First-principles data

At the r²SCAN level, Ir$_{4}$Y$_{3}$Ge$_{13}$ (Pm$\bar{3}$n, #223) shows a ΔE$_{hull}$ of 56 meV per atom, a cohesive energy E$_{c}$ of 5.07 eV/atom, an electronic DOS g(E$_{F}$) of 0.34 per eV per atom, an unenhanced Sommerfeld coefficient γ of 16.2 mJ/(mol K²), a theoretical density of 9.06 g/cm³ and a formation energy per atom including spin-orbit coupling of -0.503 eV/atom.
According to r²SCAN, Cu$_{3}$NiSc$_{4}$ (P4/mmm, #123) has a ΔE$_{hull}$ of 2 meV per atom, a cohesive energy E$_{c}$ of 4.37 eV/atom, an electronic DOS g(E$_{F}$) of 0.66 per eV per atom, an unenhanced Sommerfeld coefficient γ of 12.40 mJ/(mol K²) and a theoretical density of 5.37 g/cm³.
According to r2SCAN+U+rVV10, Al2TiBr8 (Pnnm) has a phonon entropy at 50 K of 91 J/(mol K), a phonon entropy at 100 K of 200 J/(mol K), a phonon entropy at 200 K of 350 J/(mol K), a phonon entropy at 298 K of 449 J/(mol K), a phonon entropy at 600 K of 634 J/(mol K) and a phonon entropy at 1000 K of 771 J/(mol K).
At the r²SCAN level, Sc2MnFe5B2 (P4/mbm) shows a ΔE$_{hull}$ of 165 meV per atom, a cohesive energy E$_{c}$ of 4.86 eV/atom, an electronic DOS g(E$_{F}$) of 0.42 per eV per atom, an unenhanced Sommerfeld coefficient γ of 9.9 mJ/(mol K²) and a theoretical density of 6.18 g/cm³.